| Crystal | Space group | Method | Energy offset between the first and second valence bands [eV] |
|---|---|---|---|
| SrCuScTe2Se | Cmcm | r2SCAN+rVV10 | 0.07 |
| NaLiO2 | P63/mmc | r2SCAN | 0.00 |
| Cs2Th(BO3)2 | R-3m | r2SCAN | 0.35 |
| KMgAsSe3 | P2_1/m | r2SCAN+rVV10 | 0.19 |
| BaCeCl6 | C2/m | r2SCAN+rVV10 | 0.06 |
| Na2ErSbTe4 | P2/m | r2SCAN+rVV10 | 0.84 |
| CsPTeO5 | P-1 | r2SCAN | 0.00 |
| Cs4AgAuBr2 | I4/mmm | r2SCAN+rVV10 | 1.31 |
| Ba2LuSbO6 | Fm-3m | r2SCAN | 0.00 |
| CsPHSe3 | C2/m | r2SCAN+rVV10 | 0.28 |
| Ba2LaV3O11 | P21/c | r2SCAN | 0.00 |
| K2SrHgCl6 | R3 | r2SCAN+rVV10 | 0.00 |
| RaAgTeF | P4/nmm | r2SCAN+rVV10 | 0.00 |
| CsErSnI6 | P312 | r2SCAN+rVV10 | 0.76 |
| potassium beryllium fluoroborate | R32 | r2SCAN | 0.00 |
| Ag3ScCl6 | R-3 | r2SCAN | 0.00 |